PET-OMat-S (machine-learned potential) gives a neutral Nb vacancy in A15 Nb3Ge (Pm-3n) (32-atom cell, Nb-rich) an energy of formation of 1.92 eV.
SevenNet-0 (machine-learned potential) predicts that TiNbCN (P3m1) has an average volume per atom of 10.8 Å³/atom.
r2SCAN predicts that MoNbSe<sub>2</sub>Te<sub>2</sub> (P3m1) (remark: doubtful: it includes the strain energy of another functional's geometry) has a formation energy per atom of -0.58 eV per atom.
r2SCAN gives zinc zirconate (R3c) (remark: without LO-TO splitting) a highest optical phonon frequency at Γ of 737 cm⁻¹.
r²SCAN+rVV10 predicts that KNa2TaTe4 (I-42m) has a calculated density of 4.80 g/cm³, a decomposition energy (negative if stable) of 22 meV per atom and an E<sub>coh</sub> of 3.51 eV per atom.
r²SCAN+rVV10 predicts that Cu<sub>2</sub>CeLi<sub>2</sub>Si<sub>2</sub> (R-3m) has a net magnetization of 0.00 Bohr magnetons per atom.
GFN1-xTB (tight binding) predicts that wurtzite boron nitride (external pressure of 7.5 GPa) has a direction-averaged hole mass m<sub>h</sub> (harmonic mean) of 0.974 m₀.
r²SCAN+rVV10 gives CdIBr (Pmmn) a total (electronic + ionic) dielectric constant of 12.5.
PBEsol predicts that L21 AlRu<sub>2</sub>Nb has a VRH Poisson's ratio of 0.285, a longitudinal sound velocity v<sub>l</sub> (polycrystalline) of 6.702 km/s, a transverse wave speed c<sub>T</sub> in a polycrystalline solid of 3.678 km/s and a Debye characteristic temperature from elastic data of 502.2 K.
PBEsol predicts that rubidium telluride (Fm-3m) (with the lattice vectors of K<sub>2</sub>Te) has a total (electronic + ionic) dielectric constant of 5.2.
PBEsol gives B1 niobium carbide (under biaxial strain of -1.6% in the (001) plane) a room-temperature resistivity of 16.0 uOhm cm. In experiments on unstrained NbC (Fm-3m), the resistivity is 19 μΩ cm.
r2SCAN predicts that KCaAlF6 (P312) has a formation energy per atom of -3.80 eV per atom.